Compound; Space group; System; Theory; Remark; Result
tetragonal Ga2Te3; I41md, #109; n-type carriers; HSE06 + SOC; -; largest ratio of power factor to scattering time at room temperature with a thermopower of at least 100 μV/K in magnitude 11 ×10¹⁰ W/(m K² s)
MgCd5S6; Cm; -1.2% biaxial strain in the (010) plane; r²SCAN; -; "cell length a 7.067 Å; cell length b 12.54 Å; unit-cell parameter c 7.067 Å; density ρ 4.379 g/cm^3; mean nearest-neighbour distance 2.494 Å; minimum distance from Cd to its nearest neighbors 2.527 Å"
GaTa2V2Se8; Imm2; -; r²SCAN; -; "single-crystal elastic constant C44 44.4 GPa; single-crystal elastic constant C55 45.8 GPa; single-crystal elastic constant C66 33.3 GPa"
Cu2CdSiSe4; Pmn21; -; HSE06 + SOC; -; "conductivity-to-relaxation-time ratio (undoped, a direction, 900 K) 0.00038 ×10¹⁸ per Ω m s; b-axis electrical conductivity per relaxation time σ/τ of the undoped material at 900 K 0.00029 ×10¹⁸ per Ω m s; ratio of c-axis electrical conductivity to relaxation time at 900 K without doping 0.00033 ×10¹⁸ per Ω m s"
orthorhombic Ni13Zn3; Amm2, #38; -; r²SCAN; -; "ρλ figure of merit along the worst transport axis 10.5 ×10⁻¹⁶ Ω m²; spin polarization of the current 75 %"
K4ZnW3O12; P-1; -; r²SCAN; -; "EFG tensor eigenvalue Vzz for Zn -5.80 ×10²¹ V/m²; (Vxx − Vyy)/Vzz at the Zn site 0.10; magnitude of the Zn quadrupole coupling constant 17.1 MHz; frequency of the uppermost Zn NQR line 5.12 MHz"
rhombohedral Ta4C3; R3m, #160; -; PBEsol + SOC; -; "transition temperature Tc calculated with μ* set to 0.10 0.00 K; transition temperature Tc calculated with μ* set to 0.16 0.00 K"
orthorhombic Zr2Ni3In5; Cmc21, #36; -; r²SCAN; -; "average Bader volume per Zr atom 16.2 Å3; average Bader volume per Ni atom 16.4 Å3; average Bader volume per In atom 20.4 Å3"
hexagonal ScMg2; P6/mmm, #191; -; r²SCAN; -; "imaginary dielectric function ε2 (interband only) at 0.5 eV 50; imaginary dielectric function ε2 (interband only) at 0.75 eV 60; imaginary dielectric function ε2 (interband only) at 1 eV 39; imaginary dielectric function ε2 (interband only) at 1.25 eV 19; imaginary dielectric function ε2 (interband only) at 1.5 eV 18; imaginary dielectric function ε2 (interband only) at 2 eV 11"
monoclinic ordered Sn0.625Si0.375; Cm, #8; -; SG4; -; heat of formation 0.13 eV/atom
monoclinic Ca2MnAl2Si3O13; P21/m, #11; -; r2SCAN+U; -; μ_0M_s 0.15 T
hexagonal AgCuSc2O4; P-6m2, #187; -; r²SCAN; -; "ν of the strongest IR band 349 cm^-1; integrated intensity of the strongest infrared absorption band 4267 km/mol; infrared intensity sum 6256 km/mol; largest ωLO among the polar modes 746 cm^-1"
hexagonal Sc6MgTe2; P-62m, #189; -; r²SCAN; -; "Sc 3d PDOS per atom integrated over occupied states 2.0; centroid of the occupied Sc 3d PDOS (EF = 0) -1.17 eV; Te 5s PDOS per atom integrated over occupied states 1.7; centroid of the occupied Te 5s PDOS (EF = 0) -12.78 eV; Te 5p PDOS per atom integrated over occupied states 4.6; centroid of the occupied Te 5p PDOS (EF = 0) -4.62 eV"
triclinic C17H17I2N2P; P-1, #2; -; r2SCAN+rVV10; -; "minimum C–H interatomic distance 1.08 Å; minimum C–N interatomic distance 1.35 Å; NN C–C separation 1.36 Å; minimum C–P interatomic distance 1.83 Å; minimum C–I interatomic distance 2.09 Å; minimum H–I interatomic distance 2.83 Å"
tetragonal WPt7; I4/mmm, #139; -; EAM (force field); -; "G_Hill 47.23 GPa; Young's modulus E in the Hill approximation 133.0 GPa; C11 281.8 GPa; C12 217.8 GPa; C13 223.0 GPa; C33 283.9 GPa"
triclinic CuAsBrCl6; P1, #1; -; r2SCAN+U+rVV10; -; "distance to the convex hull 83 meV atom⁻¹; density ρ 2.86 g/cm^3"
rhombohedral ordered Mg0.5Cd0.5S; R3m, #160; -; PBEsol on HSE06 bands + SOC; -; "μn (directional avg., T = 300 K) 280.3 cm² V⁻¹ s⁻¹; electron mobility in the ab plane at room temperature 283.7 cm² V⁻¹ s⁻¹; μe,∥c (300 K) 273.6 cm² V⁻¹ s⁻¹; Tr(μh)/3 at room temperature 19.32 cm² V⁻¹ s⁻¹; mobility of holes parallel to the basal plane at room temperature 26.12 cm² V⁻¹ s⁻¹; mobility of holes in the c direction at room temperature 5.733 cm² V⁻¹ s⁻¹"
Rb2ZnGe; Cmcm; neutral Zn vacancy, 32-atom cell; r²SCAN; -; computed energy of the lowest unoccupied state relative to the highest occupied state 0.000 eV
hexagonal Ta2Co3Ge; P63/mmc, #194; -; r²SCAN; -; V/N 12.9 A^3/atom
monoclinic AuS; C2/m, #12; at 300 K; r2SCAN+rVV10; -; "frequency at 50% cumulative lattice thermal conductivity 51 cm^-1; frequency at 90% cumulative lattice thermal conductivity 119 cm^-1"
Y2MnGe3; Pmm2; -; r2SCAN + SOC; -; "MAE density 0.42 MJ/m³; MAE 0.33 meV per magnetic atom; magnetocrystalline anisotropy field μ₀H_A 3.2 T; dimensionless magnetic hardness (κ) 2.19; theoretical maximum energy product 22 kJ/m³; spin-only magnetisation 0.33 T"
ScGa–3C-SiC(001) interface; -; -; r2SCAN with HSE06 band edges; this method failed its lab check; "n-SBH 0.25 eV; p-SBH 1.97 eV"
InGeS3; P-31m; neutral Ge vacancy, Ge-rich; r2SCAN+rVV10; -; net magnetic moment change Δμ 0.0 μ_B
monoclinic C6H3N3O2S; P21/c, #14; -; r2SCAN+rVV10; -; "average Bader volume per C atom 9.5 Å3; average Bader volume per H atom 5.6 Å3; average Bader volume per O atom 15.8 Å3; average Bader volume per N atom 12.6 Å3; average Bader volume per S atom 18.3 Å3"